{"compound": "HfZr2InB", "space_group": "P4/mmm", "method": "r2SCAN", "volume-normalized absorption cross section of a small nanosphere in water (400–700 nm) [μm²/μm³]": 7.6, "volume-normalized absorption cross section of a small nanosphere in water (700–1350 nm) [μm²/μm³]": 2.6}
{"compound": "perovskite CdVO3", "space_group": "Pnma", "method": "r2SCAN+U", "largest local moment [μB]": 0.79, "saturation magnetization [T]": 0.00, "energy change from FM to the most stable non-FM ordering [meV per magnetic atom]": -19}
{"compound": "La6Mg23Te", "space_group": "Fm-3m", "method": "r2SCAN", "reflectance (λ = 450 nm) [%]": 60, "reflectance (λ = 550 nm) [%]": 68, "reflectance (λ = 633 nm) [%]": 68, "reflectance (λ = 650 nm) [%]": 68}
{"compound": "LiTa3O8", "space_group": "C2/c", "system": "N on O's site, site 8f at 0.12 0.2 0.6", "method": "r2SCAN with HSE06 band edges", "number of unpaired electrons per defect of charge +3": 0.00, "number of unpaired electrons per defect of charge +2": 1, "number of unpaired electrons per defect of charge +1": 0.00, "number of unpaired electrons per defect of charge -1": 0.00}
{"compound": "Hg2Zn4S3Te3", "space_group": "P3m1", "method": "PBEsol", "lowest q = 0 optical phonon frequency ν_opt (minus sign if imaginary) [1/cm]": 12.23}
{"compound": "tetragonal SrTiO3", "space_group": "I4/mcm", "system": "Al on Ti's site next to a vacancy of Sr", "method": "HSE06", "remark": "sensitive to the host's soft mode; the perfect host can distort, which the reference lacks; the host may rearrange around Al_Ti–v_Sr(0)", "transition level ε(0/-3) measured from the VBM [eV]": 0.75}
{"compound": "Nb4Mo3Re", "space_group": "Pmmm", "method": "r2SCAN", "optical dielectric constant (real part, 633 nm)": -2.0, "ε2 at 633 nm": 21}
{"compound": "BeBPO4F2", "space_group": "Fdd2", "method": "r2SCAN0", "V/N [Å3/atom]": 11.2}